{"formula": "tetragonal NaPt₂Zn₄", "sg": "P4₂/mnm", "case": "(310) surface", "xc": "r²SCAN", "surface energy [J/m²]": 0.91}
{"formula": "monoclinic HfO2", "sg": "P21/c", "case": "Si on Hf's site next to Si on Hf's site", "xc": "r²SCAN", "transition level above valence band (+1/0) [eV]": 0.30, "transition level above valence band (0/-2) [eV]": 4.06}
{"formula": "monoclinic C₂₀H₁₆Br₂Fe₂", "sg": "P2₁/c", "xc": "r²SCAN+rVV10", "mean Bader basin volume (Fe) [Å³]": 10.2, "mean Bader basin volume (C) [Å³]": 10.6, "mean Bader basin volume (H) [Å³]": 6.7, "mean Bader basin volume (Br) [Å³]": 36.0}
{"formula": "VNi6Ge6", "sg": "P6/mmm", "case": "on the lattice of HfNi6Ge6", "xc": "PBEsol", "bulk modulus [GPa]": 147}
{"formula": "triclinic SnP₂O₃Cl₈", "sg": "P1̄", "xc": "r²SCAN+rVV10", "nearest neighbours (P–O) [Å]": 1.48, "nearest neighbours (P–Cl) [Å]": 1.96, "nearest neighbours (Sn–O) [Å]": 2.13, "nearest neighbours (Sn–Cl) [Å]": 2.35}
{"formula": "orthorhombic manganese orthovanadate", "xc": "r²SCAN+U", "mean linear thermal expansion at 300 K [ppm/K]": 8.2, "mean linear thermal expansion from 300 to 1000 K [ppm/K]": 9.3, "fully quasi harmonic thermal expansion at 300 K [ppm/K]": 8.5, "mean Gruneisen parameter at 300 K": 1.03, "thermal pressure at 300 K [MPa/K]": 2.7, "zero point swelling [% of volume]": 0.65}
{"formula": "Bi2Se2Te", "sg": "R3m", "case": "sheet, 3 layers", "xc": "rVV10", "cleavage energy [J/m²]": 0.46}
{"formula": "Rb2MoS4", "sg": "Pnma", "case": "(100) surface, ending in RbS2 over S, half a plane of Mo and Rb, from the bulk band edges", "xc": "HSE06", "surface electron affinity [eV]": 3.90}
{"formula": "orthorhombic MgV₃O₇", "sg": "Pnma", "xc": "r²SCAN+U", "remark": "without scattering by spins", "mean lattice thermal conductivity with one isotope of each element at 300 K by the Boltzmann equation in r2SCAN+U [W/(m K)]": 2.38}
{"formula": "tetragonal Nb₂Fe", "sg": "I4/mcm", "xc": "HSE06", "density of states within about 0.2 eV of the Fermi level [states/eV per atom]": 0.608}
{"formula": "monoclinic C₂H₂N₈O₃Pb", "sg": "C2/c", "case": "holes", "xc": "r²SCAN + spin-orbit coupling", "highest power factor over relaxation time (300 K) [×10¹⁰ W/(m K² s)]": 9.5, "highest power factor over relaxation time (600 K) [×10¹⁰ W/(m K² s)]": 9.7, "highest power factor over relaxation time (900 K) [×10¹⁰ W/(m K² s)]": 9.3}
{"formula": "monoclinic GaAlO₃", "sg": "C2/m", "case": "interstitial oxygen (Oᵢ)", "xc": "HSE06", "transition level above valence band (+1/0) [eV]": 1.20, "transition level below conduction band (+1/0) [eV]": 3.99, "transition level above valence band (0/-2) [eV]": 3.37, "transition level below conduction band (0/-2) [eV]": 1.81}